First-principles data

r²SCAN gives K2C5O9N8 in No. 2 an E above hull of 773 meV/atom, a crystal binding energy relative to isolated atoms of 4.56 eV/atom and a volumetric mass density of 2.13 g/cm^3. r²SCAN predicts that Ca3CoN3 in No. 176 has an E above hull of 0.0 meV/atom, a crystal binding energy relative to isolated atoms of 4.47 eV/atom and a volumetric mass density of 3.33 g/cm^3. r2SCAN+rVV10 predicts that CsTl3Se2 in No. 12 has an E above hull of 13 meV/atom, a crystal binding energy relative to isolated atoms of 2.88 eV/atom, a volumetric mass density of 7.20 g/cm^3 and a ΔHf (incl. SOC) of -0.630 eV/atom. r2SCAN+rVV10 gives CsPuS2 in R-3m an E above hull of 0.0 meV/atom, a crystal binding energy relative to isolated atoms of 4.61 eV/atom, a volumetric mass density of 6.06 g/cm^3 and a ΔHf (incl. SOC) of -1.938 eV/atom. r²SCAN gives HgNb2O6 in C2/m an E above hull of 8 meV/atom, a crystal binding energy relative to isolated atoms of 5.72 eV/atom, a volumetric mass density of 6.52 g/cm^3 and a ΔHf (incl. SOC) of -2.337 eV/atom. r²SCAN gives MgCd2UO6 in No. 14 an E above hull of 11 meV/atom, a crystal binding energy relative to isolated atoms of 5.07 eV/atom, a volumetric mass density of 7.77 g/cm^3 and a ΔHf (incl. SOC) of -2.455 eV/atom. r2SCAN+rVV10 gives CsAs2Te in No. 11 an E above hull of 0.0 meV/atom, a crystal binding energy relative to isolated atoms of 2.92 eV/atom, a volumetric mass density of 4.73 g/cm^3 and a ΔHf (incl. SOC) of -0.573 eV/atom. r²SCAN predicts that Rb3CaMg2F9 in No. 164 has an E above hull of 3 meV/atom, a crystal binding energy relative to isolated atoms of 4.65 eV/atom and a volumetric mass density of 3.92 g/cm^3. r2SCAN+rVV10 predicts that Rb6SrBr8 in No. 148 has an E above hull of 26 meV/atom, a crystal binding energy relative to isolated atoms of 3.31 eV/atom and a volumetric mass density of 3.58 g/cm^3. r²SCAN gives Y5O4(SeO3)2Br3 in No. 12 an E above hull of 0.0 meV/atom, a crystal binding energy relative to isolated atoms of 5.65 eV/atom and a volumetric mass density of 4.96 g/cm^3. r²SCAN gives RbYP4O12 in No. 14 an E above hull of 0.0 meV/atom, a crystal binding energy relative to isolated atoms of 5.59 eV/atom and a volumetric mass density of 3.38 g/cm^3. r²SCAN predicts that Sr2VN3 in Cmcm has an E above hull of 84 meV/atom, a crystal binding energy relative to isolated atoms of 5.04 eV/atom and a volumetric mass density of 4.40 g/cm^3. r2SCAN+U predicts that BaCu2Si2O7 in No. 62 has an E above hull of 0.0 meV/atom and a volumetric mass density of 4.59 g/cm^3. r2SCAN+rVV10 predicts that NaIrCl6 in No. 15 has an E above hull of 21 meV/atom, a crystal binding energy relative to isolated atoms of 3.04 eV/atom, a volumetric mass density of 3.82 g/cm^3, a ΔHf (incl. SOC) of -0.986 eV/atom and a cohesive energy including spin-orbit coupling of 2.94 eV/atom. r2SCAN+rVV10 gives Rb3La3NpSe8 in No. 166 an E above hull of 23 meV/atom, a crystal binding energy relative to isolated atoms of 4.76 eV/atom, a volumetric mass density of 4.85 g/cm^3 and a ΔHf (incl. SOC) of -1.975 eV/atom. r2SCAN+rVV10 gives CaPbSn2Cl8 in No. 2 an E above hull of 51 meV/atom, a crystal binding energy relative to isolated atoms of 3.52 eV/atom, a volumetric mass density of 3.63 g/cm^3 and a ΔHf (incl. SOC) of -1.595 eV/atom.